Calculated properties

compound  space group  method  result
Hg2Mg4SeTe5  P3m1  WC  unit cell volume 390.1 Å³; number of formula units Z 1
NaCl-type GaN  -  r2SCAN  cell volume V 75.40 Å³; number of atoms in the cell 8
K4BeF6  Cc  r2SCAN  unit cell volume 722.0 Å³; number of formula units Z 4
tetragonal SrRuO3  I4/mcm  CHGNet 0.3.0 (machine-learned potential)  conventional cell volume 250.9 Å³; number of atoms in the cell 20; volume per atom 12.54 Å³